Calculated properties

Formula; Space group; Theory; Result
CdHgSeTe; P3m1, No. 156; DFT (PBEsol); "unit cell volume 250.9 Å³; number of formula units Z 2"
IrNiGeSi; Pmn2_1, No. 31; r2SCAN meta-GGA; "cell volume (8 atoms) 111.3 Å³; volume per atom 13.91 Å³"
RbNaMg2As2; P4mm, No. 99; MACE-MPA-0 (machine-learned potential); volume of the conventional unit cell (6 atoms) 169.5 Å³
ZrPtSe2Te2; P3m1, No. 156; rVV10; conventional cell volume (6 atoms) 159.4 Å³